Computed values

crystal  symmetry  case  functional  result
La3Ni2Rh7  R-3m, no. 166  -  r2SCAN meta-GGA  mean Bader charge (La) 1.45 e; mean Bader charge (Ni) -0.05 e; mean Bader charge (Rh) -0.61 e
MoO2I2  C2/c, no. 15  -  r2SCAN meta-GGA  density of states within about 0.2 eV of the Fermi level 0.143 states/eV per atom
HgCd4O5  C2/m, no. 12  -  r2SCAN meta-GGA  rms displacement along one axis at 0 K (Hg) 0.034 Å; rms displacement along one axis at 0 K (Cd) 0.037 Å; rms displacement along one axis at 0 K (O) 0.063 Å
Ba2Hf3S8  C2/m, no. 12  -  HSE06 hybrid DFT  theoretical band gap 2.61 eV
KCu2AsS3  P-1, no. 2  -  r2SCAN meta-GGA  formation energy -0.57 eV per atom
K3Cu3Ta2S8  C2/c, no. 15  -  r2SCAN+rVV10  elastic constant (C46) 3.0 GPa
BaMg2Ga3  Cmcm, no. 63  -  r2SCAN meta-GGA  states at the Fermi level 0.38 per eV per atom
Th2RuAl3  P63/mmc, no. 194  -  r2SCAN meta-GGA  shear modulus 49 GPa; Young's modulus 128 GPa
SbPS  P4/nmm, no. 129  -  HSE06+D3(BJ)  formation energy 0.06 eV per atom
R32 Ga7Te10(01-12) on P4/nmm LaOF(100)  -  -  r2SCAN+rVV10 with HSE06 band edges  valence offset (film less substrate) 2.17 eV; conduction offset (film less substrate) -2.74 eV
LiCl(100)/CaMoO4(001) stack  -  -  r2SCAN+rVV10  work of separation 0.738 J/m²; shortest distance across 1.97 Å; interface dipole 0.0213 eV
Hf2CrSi2  C2/m, no. 12  ferromagnetically ordered  r2SCAN+rVV10  net magnetic moment 0.36 μB per atom